First-principles data

crystal & symmetry & experiment & theory & result \\
\hline
2H-GaP & - & GaP (F-43m): Grüneisen parameter = 0.76 (high-temperature value, thermal expansion); GaP (cubic, F-43m): linear thermal expansion coefficient = 4.7 10⁻⁶/K (single crystal, 300 K) & DFT (r2SCAN) & mean linear thermal expansion at 300 K 5.3 ppm/K; mean linear thermal expansion from 300 to 1000 K 6.1 ppm/K; fully quasi harmonic thermal expansion at 300 K 5.4 ppm/K; mean Gruneisen parameter at 300 K 0.77; thermal pressure at 300 K 1.4 MPa/K; zero point swelling 0.46 % of volume \\
Ru$_{3}$Ta & P-6m2 & - & DFT (r2SCAN) & mean linear thermal expansion at 300 K 6.3 ppm/K; mean linear thermal expansion from 300 to 1000 K 6.7 ppm/K; fully quasi harmonic thermal expansion at 300 K 6.7 ppm/K; electrons part of thermal expansion 0.1 ppm/K; mean Gruneisen parameter at 300 K 1.94; thermal pressure at 300 K 5.3 MPa/K \\
Ga$_{3}$Fe & P4$_{2}$/mnm & - & DFT (r2SCAN) & mean linear thermal expansion at 300 K 8.8 ppm/K; mean linear thermal expansion from 300 to 1000 K 9.4 ppm/K; fully quasi harmonic thermal expansion at 300 K 9.1 ppm/K; mean Gruneisen parameter at 300 K 1.23; thermal pressure at 300 K 3.0 MPa/K; zero point swelling 0.44 % of volume \\
Cu$_{3}$Ca$_{2}$O$_{5}$ & Cmmm & - & DFT (r2SCAN) & mean linear thermal expansion at 300 K 13.2 ppm/K; fully quasi harmonic thermal expansion at 300 K 14.0 ppm/K; mean Gruneisen parameter at 300 K 1.47; thermal pressure at 300 K 4.3 MPa/K; zero point swelling 0.91 % of volume; volume at 300 K 11.93 Å³/atom \\
benitoite-type BaSnSi3O9 & - & - & DFT (r2SCAN) & mean linear thermal expansion at 300 K 2.6 ppm/K; mean linear thermal expansion from 300 to 1000 K 3.8 ppm/K; fully quasi harmonic thermal expansion at 300 K 2.6 ppm/K; mean Gruneisen parameter at 300 K 0.47; thermal pressure at 300 K 0.91 MPa/K; zero point swelling 0.58 % of volume \\